Simulation summary

BaPdSnSi₂ in I4mm
functional: r²SCAN
ε_2^inter(3 eV): 14
ε_2^inter(5 eV): 7.2

Hf₃Cu₄Ga₂ in C2/m
functional: r²SCAN
ε_2^inter(0.5 eV): 68
ε_2^inter(0.75 eV): 44
ε_2^inter(1 eV): 43
ε_2^inter(1.25 eV): 27
ε_2^inter(1.5 eV): 21
ε_2^inter(2 eV): 15

La₂Ni₆GaSi in C2/m
functional: r²SCAN
ε_2^inter(0.5 eV): 72
ε_2^inter(0.75 eV): 51
ε_2^inter(1 eV): 43
ε_2^inter(1.25 eV): 39
ε_2^inter(1.5 eV): 30
ε_2^inter(2 eV): 18

1T-chromium disulfide
functional: r2SCAN+rVV10
ε_2^inter(0.5 eV): 24
ε_2^inter(0.75 eV): 16
ε_2^inter(1 eV): 15
ε_2^inter(1.25 eV): 13
ε_2^inter(1.5 eV): 7.0
ε_2^inter(2 eV): 6.8

Ta5Ga2Ge in I4/mcm
functional: r²SCAN
ε_2^inter(0.5 eV): 51
ε_2^inter(0.75 eV): 31
ε_2^inter(1 eV): 28
ε_2^inter(1.25 eV): 33
ε_2^inter(1.5 eV): 28
ε_2^inter(2 eV): 19

K₃Cu₂Br₇ in I4/mmm
functional: r2SCAN+U+rVV10
ε_2^inter(3 eV): 0.03
ε_2^inter(5 eV): 0.50

Sr2Mg3Au6 in R-3c
functional: r²SCAN
ε_2^inter(3 eV): 5.8
ε_2^inter(5 eV): 4.4

Nb₄AuC₂ in Cmcm
functional: r²SCAN
ε_2^inter(3 eV): 16
ε_2^inter(5 eV): 12

Ba4CuAg3 in Pmm2
functional: r²SCAN
ε_2^inter(3 eV): 6.0
ε_2^inter(5 eV): 2.6

YIrAs in I4₁md
functional: r²SCAN
ε_2^inter(3 eV): 9.7
ε_2^inter(5 eV): 8.0

ordered Ba₀.₅Sr₀.₅Pd₂Si in P-6m2
functional: r²SCAN
ε_2^inter(0.5 eV): 14
ε_2^inter(0.75 eV): 5.4
ε_2^inter(1 eV): 5.0
ε_2^inter(1.25 eV): 5.3
ε_2^inter(1.5 eV): 9.3
ε_2^inter(2 eV): 7.8

YFeNi₄ in P-6m2
functional: r²SCAN
ε_2^inter(3 eV): 13
ε_2^inter(5 eV): 5.6

Fe₂CoGe in P4/mmm
functional: r²SCAN
ε_2^inter(3 eV): 11
ε_2^inter(5 eV): 7.9

Ca2Ni3PtAs4 in P-4m2
functional: r²SCAN
ε_2^inter(0.5 eV): 55
ε_2^inter(0.75 eV): 57
ε_2^inter(1 eV): 32
ε_2^inter(1.25 eV): 31
ε_2^inter(1.5 eV): 20
ε_2^inter(2 eV): 10

V₂Fe₂Au in P4/mbm
functional: r²SCAN
ε_2^inter(0.5 eV): 81
ε_2^inter(0.75 eV): 65
ε_2^inter(1 eV): 53
ε_2^inter(1.25 eV): 42
ε_2^inter(1.5 eV): 31
ε_2^inter(2 eV): 25

YPdZnGa2 in I-4m2
functional: r²SCAN
ε_2^inter(3 eV): 9.2
ε_2^inter(5 eV): 9.0

RhPtAgIn in F-43m
functional: r²SCAN
ε_2^inter(0.5 eV): 16
ε_2^inter(0.75 eV): 27
ε_2^inter(1 eV): 37
ε_2^inter(1.25 eV): 26
ε_2^inter(1.5 eV): 21
ε_2^inter(2 eV): 17

Sc₆PdGa₅ in Cmmm
functional: r²SCAN
ε_2^inter(3 eV): 14
ε_2^inter(5 eV): 10

InGa4Sn in P6/mmm
functional: r²SCAN
ε_2^inter(0.5 eV): 55
ε_2^inter(0.75 eV): 73
ε_2^inter(1 eV): 50
ε_2^inter(1.25 eV): 50
ε_2^inter(1.5 eV): 45
ε_2^inter(2 eV): 35

Ba3Ca2Sb4 in C2/m
functional: r2SCAN+rVV10
ε_2^inter(3 eV): 11
ε_2^inter(5 eV): 6.4

CuAu₃ in I4/mmm
functional: r²SCAN
ε_2^inter(3 eV): 7.7
ε_2^inter(5 eV): 4.7

Ti₅Fe₄Ni in P4/mmm
functional: r²SCAN
ε_2^inter(0.5 eV): 57
ε_2^inter(0.75 eV): 34
ε_2^inter(1 eV): 26
ε_2^inter(1.25 eV): 24
ε_2^inter(1.5 eV): 23
ε_2^inter(2 eV): 24

CaAg7Al5 in Imm2
functional: r²SCAN
ε_2^inter(0.5 eV): 119
ε_2^inter(0.75 eV): 63
ε_2^inter(1 eV): 46
ε_2^inter(1.25 eV): 39
ε_2^inter(1.5 eV): 29
ε_2^inter(2 eV): 22

Sc₃AlSi₂ in Immm
functional: r²SCAN
ε_2^inter(3 eV): 14
ε_2^inter(5 eV): 11